Computed values

r²SCAN+rVV10 run on C19H14N2O2 (P-1) finished: theoretical band gap = 2.1 eV